{"formula": "Fe2IrNiPt", "sg": "R3m, #160", "xc": "r²SCAN", "cell volume (hexagonal axes) [Å³]": 196.6, "number of formula units Z": 3}
{"formula": "HfN4Nb3", "sg": "R-3m, #166", "xc": "PET-MAD-S 1.6 (machine-learned potential)", "unit cell volume (hexagonal axes, Z = 3) [Å³]": 264.3}
{"formula": "Br6CdV2", "sg": "C2/m, #12", "xc": "DFT-LDA", "remark": "not the ground state", "volume of the conventional unit cell (Z = 2) [Å³]": 448.3}
{"formula": "As3BiGa2In2", "sg": "P3m1, #156", "xc": "GGA-PBEsol", "cell volume (Z = 1) [Å³]": 220.4}
{"formula": "C2H8ClNOPb", "sg": "P-1, #2", "xc": "r2SCAN+rVV10", "volume of the conventional unit cell (Z = 2) [Å³]": 347.0}
{"formula": "Nb4ScTe8", "sg": "P6_3/mmc, #194", "xc": "r2SCAN+rVV10", "cell volume (26 atoms) [Å³]": 689.5}
{"formula": "Ba3SrO4", "sg": "Cmmm", "xc": "HSE", "cell volume [Å³]": 322.3, "number of atoms in the cell": 16}
{"formula": "Ba2SnTe4", "sg": "I4/mmm", "xc": "GGA-PBEsol", "unit-cell volume (14 atoms) [Å³]": 546.1}
{"formula": "NbSnZr", "sg": "I4/mmm, #139", "xc": "r²SCAN", "cell volume V (12 atoms) [Å³]": 255.0, "volume per atom [Å³]": 21.25}
{"formula": "In2Ga5P7", "sg": "R3m", "xc": "GGA-PBEsol", "cell volume (hexagonal axes) [Å³]": 905.6, "number of formula units Z": 3}
{"formula": "AlPd3Pt4", "sg": "Fmmm, #69", "xc": "GGA-PBEsol", "cell volume (32 atoms) [Å³]": 466.9}
{"formula": "Ge2Hf2PdPt", "sg": "Pmc2_1, #26", "xc": "MACE-MPA-0 (machine-learned potential)", "unit cell volume [Å³]": 204.3, "number of atoms in the cell": 12}
{"formula": "HfCd", "sg": "P4/nmm", "xc": "AM05", "unit cell volume [Å³]": 82.88, "number of formula units Z": 2}
{"formula": "Cu2ScSe2Te2Y", "sg": "P2_1/m, #11", "xc": "HSE", "unit-cell volume (Z = 2) [Å³]": 393.6}
{"formula": "BPt2", "sg": "P6_3/mmc, #194", "xc": "rMS-RPBEl", "unit cell volume [Å³]": 75.46, "number of atoms in the cell": 6}
{"formula": "O4SiZr", "sg": "Cmmm, #65", "xc": "r²SCAN", "cell volume V [Å³]": 123.5, "number of atoms in the cell": 12}
{"formula": "FeCrRh2O6", "sg": "R3", "xc": "r2SCAN+U", "unit cell volume (hexagonal axes) [Å³]": 309.0, "number of formula units Z": 3}
{"formula": "CuInNi", "sg": "F-43m, #216", "xc": "r²SCAN", "cell volume (12 atoms) [Å³]": 195.4}
{"formula": "FeIr2Rh", "sg": "I-4m2, #119", "xc": "PET-OMat-S (machine-learned potential)", "volume of the unit cell [Å³]": 107.2, "number of atoms in the cell": 8}
{"formula": "Cl6Na3Y", "sg": "Fm-3m, #225", "xc": "GGA-PBE", "unit cell volume (Z = 4) [Å³]": 1186}
{"formula": "Ge6Si5Zr", "sg": "P3m1, #156", "xc": "GGA-PBE", "unit-cell volume [Å³]": 276.2, "number of atoms in the cell": 12}
{"formula": "AsGe2Ru3Sc3", "sg": "P-62m, #189", "xc": "r²SCAN", "volume of the unit cell [Å³]": 145.8, "number of atoms in the cell": 9}
{"formula": "As4Ba3Pt2Zn2", "sg": "P-3m1, #164", "xc": "r²SCAN", "volume of the unit cell [Å³]": 277.4, "number of atoms in the cell": 11}
{"formula": "F6TiV", "sg": "Fm-3m, #225", "xc": "r2SCAN+U", "volume of the conventional unit cell (32 atoms) [Å³]": 479.4}
{"formula": "In4GaAlSb6", "sg": "Cm", "xc": "GGA-PBEsol", "unit cell volume (Z = 2) [Å³]": 784.2}
{"formula": "Hg2BeTe3", "sg": "Cmc21", "xc": "HSE06+D3", "unit cell volume (24 atoms) [Å³]": 686.2}
{"formula": "Pb2Si3Sn3", "sg": "Amm2, #38", "xc": "MACE-MPA-0 (machine-learned potential)", "conventional cell volume [Å³]": 492.1, "number of formula units Z": 2, "volume per atom [Å³]": 30.76}
{"formula": "B2Ca3Ni7", "sg": "R-3m, #166", "xc": "r²SCAN", "cell volume V (hexagonal axes) [Å³]": 475.2, "number of formula units Z": 3, "volume per atom [Å³]": 13.20}
{"formula": "Bi3Ge6O18Pd", "sg": "P1, #1", "xc": "r²SCAN", "volume of the unit cell [Å³]": 415.8, "number of atoms in the cell": 28}
{"formula": "Ag2S4W", "sg": "I-42m, #121", "xc": "r2SCAN+rVV10", "unit-cell volume [Å³]": 335.3, "number of formula units Z": 2, "volume per atom [Å³]": 23.95}
{"formula": "Co8Ir2NiPt", "sg": "C2, #5", "xc": "GGA-PBEsol", "volume of the conventional unit cell (24 atoms) [Å³]": 277.1}
{"formula": "LuNaTe2", "sg": "R-3m, #166", "xc": "PET-OMAD-S+D3(BJ) (machine-learned potential)", "conventional cell volume (hexagonal axes) [Å³]": 335.7, "number of formula units Z": 3}